Calculated properties

MnCo₂Ni [No. 119] by DFT (PBEsol) → conventional cell volume (8 atoms) 82.40 Å³, volume per atom 10.30 Å³
Ge₅SiN₈ [No. 6] by DFT (PBEsol) → conventional cell volume 168.7 Å³, number of atoms in the cell 14
Sm₂ZrCo₂Si₃ [No. 63] by DFT (PBEsol) → conventional cell volume (32 atoms) 558.7 Å³
Sc₂O₂Te [No. 139] by DFT (PBE) → conventional cell volume (Z = 2) 164.8 Å³
ThIrSn [No. 189] by DFT (PBEsol) → conventional cell volume 198.8 Å³, number of atoms in the cell 9, volume per atom 22.09 Å³
MnAu₂Ag₆ [No. 2] by MACE-MPA-0 (machine-learned potential) → conventional cell volume (9 atoms) 159.5 Å³
PtAs [P63/mmc] by AM05 → conventional cell volume (4 atoms) 69.89 Å³
LiSrBO3 [P21/c] by HSE06+D3 → conventional cell volume (Z = 4) 269.8 Å³, volume per atom 11.24 Å³
Ni₄Cu₃ [No. 146] by r2SCAN meta-GGA → conventional cell volume (hexagonal axes) 227.9 Å³, number of formula units Z 3, volume per atom 10.85 Å³
SrC₂ [No. 12] by r2SCAN meta-GGA → conventional cell volume 114.6 Å³, number of formula units Z 2
TaAg₂ [No. 63] by r2SCAN+SOC → conventional cell volume 206.5 Å³, number of atoms in the cell 12, volume per atom 17.21 Å³
SnPbTi₂O₆ [No. 107] by MACE-MPA-0+D3(BJ) (machine-learned potential) → conventional cell volume (Z = 2) 278.4 Å³, volume per atom 13.92 Å³
CuS [No. 216] by PET-MAD-S 1.6 (machine-learned potential) → conventional cell volume (8 atoms) 137.8 Å³
Ti4Ni2P3 [Amm2] by r2SCAN meta-GGA → conventional cell volume (Z = 2) 235.4 Å³
Nb₂CrN₃ [No. 187] by SevenNet-l3i5 (machine-learned potential) → conventional cell volume (Z = 2) 121.9 Å³, volume per atom 10.16 Å³
MoMnFeZn [No. 216] by WC → conventional cell volume (16 atoms) 194.2 Å³
AlB2-type NbB₂ by PET-OMAD-S (machine-learned potential) → conventional cell volume 27.33 Å³, number of formula units Z 1
Li₄Ca₃Si₂N₆ [No. 15] by r2SCAN+rVV10 → conventional cell volume 658.8 Å³, number of formula units Z 4
AlB2-type CaSi₂ by r2SCAN meta-GGA → conventional cell volume (3 atoms) 61.05 Å³
In₂Al₂PAs₃ [No. 156] by DFT (PBEsol) → conventional cell volume 197.7 Å³, number of formula units Z 1
Mg₄VO₅ [No. 87] by DFT (PBEsol) (remark: not the ground state) → conventional cell volume 189.0 Å³, number of atoms in the cell 20, volume per atom 9.449 Å³
TaFe [No. 221] by DFT-LDA → conventional cell volume 26.92 Å³, number of formula units Z 1
LaAgSb₂ [No. 129] by r2SCAN+rVV10, at 300 K with vibrations → conventional cell volume (8 atoms) 214.1 Å³
YAuSn [No. 186] by DFT (PBEsol) → conventional cell volume (6 atoms) 136.8 Å³
cuspidine-type Nd₄Ga₂O₉ by r2SCAN meta-GGA → conventional cell volume (60 atoms) 936.6 Å³
MgCd4O5 [I4/m] by DFT (PBEsol) → conventional cell volume 247.7 Å³, number of formula units Z 2, volume per atom 12.38 Å³
CuAuClI [No. 25] by vdW-DF-cx → conventional cell volume (4 atoms) 107.5 Å³
HfSiO₄ [No. 216] by DFT (PBE) → conventional cell volume (24 atoms) 560.4 Å³, volume per atom 23.35 Å³
KBa₂SbO₅ [No. 71] by SevenNet-l3i5 (machine-learned potential) → conventional cell volume (18 atoms) 330.0 Å³
CaSc₂S₄ [No. 62] by r2SCAN+rVV10 → conventional cell volume (28 atoms) 575.1 Å³, volume per atom 20.54 Å³
TiNb₄In [No. 65] by r2SCAN meta-GGA → conventional cell volume (Z = 2) 218.9 Å³
Ba₄SiGe₃O₁₂ [No. 1] by MACE-MPA-0 (machine-learned potential) → conventional cell volume 351.0 Å³, number of formula units Z 1, volume per atom 17.55 Å³